Computed values

* Al5P2SbAs2 (space group C2): DFT-PBEsol unit cell volume 458.5 Å³, number of atoms in the cell 20
* monoclinic TiNb₂TaC₄ (space group P2/m, no. 10): PET-OMat-S (machine-learned potential) cell volume 88.75 Å³, number of atoms in the cell 8, volume per atom 11.09 Å³
* monoclinic ordered Sn₀.₅Ge₀.₅Te (space group Cm, no. 8): PET-OMat-S (machine-learned potential) cell volume 246.7 Å³, number of atoms in the cell 8, volume per atom 30.84 Å³
* trigonal WMoPtAl₉ (space group P312, no. 149): DFT-r2SCAN volume of the conventional unit cell (12 atoms) 180.6 Å³
* monoclinic Ge₂C₃ (space group C2/m, no. 12): DFT-HSE06 volume of the conventional unit cell (20 atoms) 214.2 Å³
* Ru4CoAu4 (space group I4/mmm): DFT-HSE06 (remark: doubtful) cell volume V (18 atoms) 279.8 Å³, volume per atom 15.54 Å³
* cubic elemental chromium (Cr) (space group Pm-3n, no. 223): DFT-r2SCAN unit cell volume 91.68 Å³, number of atoms in the cell 8
* orthorhombic CaAg₂GeS₄ (space group I222, no. 23): DFT-r2SCAN volume of the conventional unit cell 350.2 Å³, number of formula units Z 2